Q: What does HSE06 hybrid DFT give for Pd6Te5S (space group #155)?
A: The unit cell volume (hexagonal axes, Z = 3) is 738.8 Å³ and the volume per atom is 20.52 Å³.

Task: estimate the N12 result for Al5NAs2P2 (space group #160).
Answer: unit cell volume (hexagonal axes, 30 atoms) 558.0 Å³

Q: What does MACE-MPA-0+D3(BJ) (machine-learned potential) give for CaH4S2Br2 (space group #12)?
A: The cell volume V is 348.8 Å³ and the number of atoms in the cell is 18.

Q: What does DFT (PBEsol) give for Pb3SF4 (space group #10)?
A: The volume of the conventional unit cell (Z = 1) is 153.4 Å³.

Task: estimate the PBEsol0 result for cuprous aluminum tetrachloride (space group #82).
Answer: volume of the unit cell 300.3 Å³ and number of formula units Z 2

Task: estimate the SevenNet-0 (machine-learned potential) result for RuCuAl4 (space group #97).
Answer: volume of the conventional unit cell (12 atoms) 185.6 Å³

Task: estimate the DFT (PBE) result for Ge2BiSbTe5 (space group Cm).
Answer: volume of the conventional unit cell 591.3 Å³ and number of atoms in the cell 18

Q: What does MACE-MPA-0 (machine-learned potential) give for LaNbO4 (space group Cmc21)?
A: The cell volume is 340.9 Å³ and the number of atoms in the cell is 24.

Task: estimate the SevenNet-0 (machine-learned potential) result for Li8WO6 (space group #148).
Answer: unit cell volume (hexagonal axes) 407.0 Å³ and number of atoms in the cell 45

Task: estimate the r2SCAN meta-GGA result for Pt12Al3Ga (space group P-42m).
Answer: cell volume 237.3 Å³ and number of atoms in the cell 16

Q: What does DFT (PBE) give for cobalt diantimonide (space group #205)?
A: The cell volume V is 245.7 Å³, the number of formula units Z is 4 and the volume per atom is 20.48 Å³.

Task: estimate the r2SCAN meta-GGA result for rubidium hexafluorohafnate (space group #136).
Answer: volume of the conventional unit cell 391.1 Å³ and number of formula units Z 2

Q: What does r2SCAN+rVV10 give for manganese uranate (space group #74)?
A: The conventional cell volume is 300.5 Å³ and the number of formula units Z is 4.

Task: estimate the r2SCAN meta-GGA result for Zr2MnIr (space group P4/mmm).
Answer: unit cell volume 71.48 Å³ and number of formula units Z 1

Task: estimate the OFR2 result for Zr3Ge3Ta2C2 (space group #69).
Answer: unit-cell volume 659.0 Å³ and number of formula units Z 4

Q: What does MACE-MPA-0+D3(BJ) (machine-learned potential) give for Rb2CuAuCl2Br4 (space group I4/mmm)?
A: The volume of the unit cell is 603.1 Å³, the number of formula units Z is 2 and the volume per atom is 30.15 Å³.

Task: estimate the r2SCAN+rVV10 result for CsCuSnS3 (space group #15).
Answer: cell volume V 2545 Å³ and number of atoms in the cell 96

Q: What does r2SCAN meta-GGA give for Y16Bi15CuO48 (space group #1)?
A: The volume of the unit cell is 1285 Å³ and the number of formula units Z is 1.

Q: What does r2SCAN+rVV10 give for Rb3Sc3UTe8 (space group #166)?
A: The unit cell volume (hexagonal axes) is 1619 Å³ and the number of formula units Z is 3.

Q: What does r2SCAN meta-GGA give for K4NaH5 (space group R-3m)?
A: The conventional cell volume (hexagonal axes) is 622.5 Å³ and the number of atoms in the cell is 30.

Task: estimate the r2SCAN meta-GGA result for BaSr3Zn4 (space group P4/mmm).
Answer: unit cell volume 243.8 Å³ and number of formula units Z 1

Task: estimate the DFT (PBEsol) result for PbNb2O6 (space group C2/m).
Answer: cell volume V (Z = 2) 264.5 Å³ and volume per atom 14.69 Å³

Q: What does r2SCAN+U give for La2NiRuO6 (space group P21/c)?
A: The unit cell volume is 246.4 Å³, the number of atoms in the cell is 20 and the volume per atom is 12.32 Å³.

Task: estimate the r2SCAN+U result for Cs2NaNpF6 (space group #225).
Answer: volume of the conventional unit cell 784.8 Å³, number of atoms in the cell 40 and volume per atom 19.62 Å³